Computed values

formula, symmetry, theory, result
AgLa, Pnma, DFT-r2SCAN, "ωp 2.36 eV; root-mean-square Fermi velocity 3.20 ×10⁵ m/s; ρλ 30.8 ×10⁻¹⁶ Ω m²; ωp,min 2.16 eV; ωp,max 2.55 eV; product of bulk resistivity and mean free path (ρ0λ) along the optimal axis 29.3 ×10⁻¹⁶ Ω m²"
CoTi4Sb2, I4/mcm, DFT-r2SCAN, DOS at the Fermi level (SOC included) 0.46 per eV per atom